formula, symmetry, functional, result
NaMnP, P4/nmm, r²SCAN, unit-cell volume (6 atoms) 112.3 Å³; volume per atom 18.71 Å³
V2Os7C, P63/mmc, r²SCAN, unit cell volume 258.6 Å³; number of atoms in the cell 20
WSiC2, No. 115, LDA, volume of the conventional unit cell (Z = 2) 91.11 Å³
ScSiO3, No. 162, r²SCAN, unit cell volume 129.6 Å³; number of atoms in the cell 10; volume per atom 12.96 Å³
hexagonal delafossite ScCuO2, -, rigid-ion Morse (force field), volume of the conventional unit cell (Z = 2) 101.8 Å³; volume per atom 12.72 Å³
Ba4Pt, No. 221, PET-MAD-S 1.6 (machine-learned potential), unit cell volume (Z = 1) 253.3 Å³
ordered Hg0.5Zn0.5Te0.25Se0.75, No. 5, r2SCAN+rVV10, conventional cell volume 428.6 Å³; number of atoms in the cell 16
Na4TlI5, No. 71, GGA-PBEsol, cell volume V 694.9 Å³; number of formula units Z 2; volume per atom 34.74 Å³